Computed values

formula & space group & system & functional & remark & result \\
\hline
Ca2MgWN4 & Pmn21 & - & r²SCAN & - & index of refraction for a-polarized light 2.184; refractive index n$_{b}$ (E ∥ b) 2.133; index of refraction for c-polarized light 2.170 \\
W(110) on NaF(001) (rock salt structure) & - & - & r2SCAN+rVV10 & this method failed a lab check: a work of adhesion's change between two substrates & interface separation energy 0.45 J/m^2; work of adhesion W$_{ad}$ (at most 2γ_metal) 0.45 J/m^2; θ$_{c}$ 152 deg \\
CdAu$_{2}$GeSe$_{2}$Te$_{2}$ & No. 42 & on the lattice of Ag2CdGeSe2Te2 & r²SCAN & without LO-TO splitting & highest phonon wavenumber at q = 0 (without LO–TO splitting) 222 cm-1 \\
LaAu3Bi & Cmcm & - & r²SCAN & - & electron occupation of the 6s subshell per bismuth atom 1.9; bismuth 6s band centre (filled states only, Fermi level at zero) -10.98 eV; electron occupation of the 6p subshell per bismuth atom 3.3; bismuth 6p band centre (filled states only, Fermi level at zero) -3.26 eV \\
Ca3InP3 & Pnma & - & r²SCAN & - & elastic stiffness constant C$_{11}$ 82.6 GPa; elastic stiffness constant C$_{12}$ 32.7 GPa; elastic stiffness constant C$_{13}$ 31.0 GPa; elastic stiffness constant C$_{22}$ 121 GPa; elastic stiffness constant C$_{23}$ 34.7 GPa; elastic stiffness constant C$_{33}$ 75.9 GPa \\
calcium gallium sulfide CaGa$_{2}$S$_{4}$ & No. 70 & gadolinium incorporated on the calcium sublattice (Gd$_{\mathrm{Ca}}$), site 8a at 0.12 0.12 0.12 & r2SCAN with HSE06 band edges & - & non-4f unpaired-electron count for net charge +1 0.00; non-4f unpaired-electron count for net charge 0 1; non-4f unpaired-electron count for net charge -1 0.00; non-4f unpaired-electron count for net charge -3 0.00 \\
D03 LaMg$_{3}$(111)/hexagonal MoS$_{2}$(0001) interface & - & - & r2SCAN+rVV10 & this method failed a lab check: work of separation & work of separation per unit area 1.24 J/m^2 \\
C$_{20}$H$_{14}$O$_{10}$Zn & No. 2 & - & r2SCAN+rVV10 & - & V$_{zz}$(Zn) 5.21 ×10²¹ V/m²; Zn-site field-gradient asymmetry parameter 0.41; magnitude of the Zn quadrupole coupling constant 15.4 MHz; highest nuclear quadrupole resonance frequency of zinc 4.47 MHz \\
intermetallic Ca$_{5}$Pd$_{2}$ & No. 15 & - & r²SCAN & - & worst-axis ρ$_{0λ}$ 35.0 ×10⁻¹⁶ Ω m² \\
LaTlSTe & No. 160 & - & PET-MAD-S 1.6 (machine-learned potential) & - & bulk elastic modulus 26 GPa \\
film of cubic ZnSe(110) on cubic AlAs(110) & - & - & r2SCAN+rVV10 & this method missed its lab check & conduction band discontinuity ΔE$_{c}$ (positive if higher in ZnSe) -0.36 eV \\
nickel iron tantalum oxide Ni$_{2}$FeTaO$_{6}$ & No. 146 & - & r2SCAN+U & - & energy above the convex hull 32 meV/atom; crystal density 7.14 g/cc; heat of formation with spin-orbit effects included -2.030 eV atom⁻¹ \\
Zn$_{5}$Se$_{4}$Te & No. 119 & -2% biaxial strain in the (100) plane & GGA-PBEsol & - & calculated E$_{gap}$ 1.0 eV \\
LuAg$_{3}$Sb$_{2}$S$_{6}$ & R3 & - & HSE & - & calculated E$_{gap}$ 2.0 eV \\
Li2Ti4O9 & P-3c1 & - & r²SCAN & - & bulk elastic modulus 141 GPa \\
paratellurite (TeO$_{2}$) & - & +2.4% uniaxial strain along [100], other dimensions held & r²SCAN & - & energy relative to the unstrained structure 1.387 meV/atom; uniaxial normal stress (compression negative) 1.219 GPa \\
NaMnGe2O6 & C2/c & - & r2SCAN+U & - & V$_{zz}$(Na) -1.10 ×10²¹ V/m²; Na-site field-gradient asymmetry parameter 0.81; magnitude of the Na quadrupole coupling constant 2.77 MHz; highest nuclear quadrupole resonance frequency of sodium 1.53 MHz; V$_{zz}$(Mn) -3.71 ×10²¹ V/m²; Mn-site field-gradient asymmetry parameter 0.43 \\
orthorhombic NiSi(001)/rhombohedral SbI$_{3}$(01-12) interface & - & - & r2SCAN+rVV10 & this method failed a lab check: work of separation & work of separation per unit area 0.862 J/m^2 \\
Fe2Ni3Si3 & Cmcm & - & r²SCAN & - & mean atomic volume 11 Å³ per atom \\
intermetallic TaW & No. 74 & (101) facet, terminated by W over Ta & r²SCAN & - & work function 3.9 eV \\
Rb$_{2}$LiAsO$_{4}$ & Cmc2$_{1}$ & - & r²SCAN & - & average on-site IFC (Rb) 38 N/m; average on-site IFC (Li) 84 N/m; average on-site IFC (As) 805 N/m; average on-site IFC (O) 233 N/m \\
alpha-NaFeO2-type BiKS$_{2}$ & - & - & r2SCAN+rVV10 shifted to the HSE06 gap & - & refractive index for 589 nm light polarised normal to the c axis 3.14; n (E ∥ c, λ = 589 nm) 2.78 \\
Cu2DySi2 & I4/mmm & - & r²SCAN & - & shear modulus μ 80.6 GPa; modulus of elasticity in tension 200 GPa; Poisson coefficient 0.24; crystal density 7.42 g/cc; bulk modulus B 127 GPa; universal anisotropic index 0.16 \\
interface between Sn(100) and PdCoO$_{2}$(01−12) & - & - & r2SCAN+rVV10 & this method failed its lab check & interface separation energy 1.42 J/m^2; work of adhesion W$_{ad}$ (at most 2γ_metal) 1.19 J/m^2; θ$_{c}$ 0 deg \\